Computed values

Task: estimate the r²SCAN+SOC result for K<sub>4</sub>OBr<sub>2</sub> (I4/mmm, No. 139).
Answer: intrinsic Seebeck coefficient at 900 K -484 μV/K

Q: What does r²SCAN with HSE06 band edges give for a Sn<sub>i</sub> center in In<sub>2</sub>SnO<sub>5</sub> (Cmcm, No. 63) (at the chemical potential limit most favorable to the defect)?
A: The formation energy in the +2 charge state with the Fermi level at the valence band maximum is -3.94 eV, the formation energy in the +1 charge state with the Fermi level at the valence band maximum is -1.13 eV and the formation energy in the 0 charge state with the Fermi level at the valence band maximum is 1.76 eV.

Task: estimate the MACE-MPA-0 (machine-learned potential) result for V<sub>2</sub>Cr<sub>3</sub> (I4/mmm, No. 139) ((110) biaxial strain, ε = +1%).
Answer: minimum optical phonon frequency ω<sub>min</sub> at the Γ point (imaginary modes negative) 133.4 cm⁻¹

Task: estimate the DFT (r2SCAN) result for an In<sub>Hf</sub> center in non-crystalline La<sub>18.18</sub>Hf<sub>18.18</sub>O<sub>63.64</sub> (arithmetic mean over sites) (remark: the same calculation in HSE06 failed its lab check; a learned potential made the glass).
Answer: acceptor ionization energy (0/-) 0.26 eV, trap level E<sub>t</sub> − E<sub>v</sub> (-/2-) 4.02 eV, trap level E<sub>t</sub> − E<sub>v</sub> (2-/3-) 2.96 eV and trap level E<sub>t</sub> − E<sub>v</sub> (-/3-) 3.49 eV

Task: estimate the hybrid DFT (HSE06) result for MgGe4V8O16F8 (P1).
Answer: calculated minimum direct energy gap 1.61 eV

Task: estimate the DFT (r2SCAN) result for ScTiRuIr (F-43m, No. 216).
Answer: shear modulus G 102 GPa and E 263 GPa

Task: estimate the r²SCAN+U result for Ac2FeNpO8 (P-1).
Answer: effective valence band density of states (300 K) 3.6e+20 cm^-3, valence-band separation E<sub>v1</sub> − E<sub>v2</sub> within the VBM spin channel 0.03 eV and energy separation between the spin-up and spin-down valence-band maxima 0.09 eV

Q: What does r²SCAN+rVV10 give for Y<sub>2</sub>AgBi<sub>4</sub> (P-4m2, No. 115)?
A: The Y 4d orbital occupancy per atom is 2.1, the DOS-weighted average of E − E<sub>F</sub> over occupied Y 4d states is -2.17 eV, the Ag 4d orbital occupancy per atom is 9.8, the DOS-weighted average of E − E<sub>F</sub> over occupied Ag 4d states is -5.38 eV, the Bi 6s orbital occupancy per atom is 1.7 and the DOS-weighted average of E − E<sub>F</sub> over occupied Bi 6s states is -10.90 eV.